DFT results

## BeK<sub>2</sub>Rb<sub>2</sub>P<sub>2</sub> (No. 160)
PBEsol results
K<sub>0</sub>: 18 GPa

## sodium disilicate (No. 60), at T = 300 K
r²SCAN results
size of cubic forces relative to harmonic forces in per cent for classical thermal motion: 14